Simulation summary

monoclinic C10H16N2S2 (C2/c, monoclinic) by r²SCAN+rVV10 shifted to the HSE06 gap => onset of direct absorption at 1 per μm 4.06 eV, calculated onset above band gap 0.02 eV, onset of direct absorption at 10 per μm 4.39 eV, direct absorption at 589 nm 0.00 per μm, efficiency of an ideal solar cell 0.5 μm thick by direct absorption 0.0 %